r2SCAN+rVV10 run on Sr4PBr5 (C2/m) finished: ω_max = 270 cm^-1, highest Γ-point LO phonon wavenumber = 270 cm^-1, average phonon frequency ⟨ω⟩ = 113 cm^-1, Debye characteristic temperature from the first moment of the phonon spectrum = 217 K, maximum phonon gap = 36 cm^-1, zero-point energy correction = 21.0 meV per atom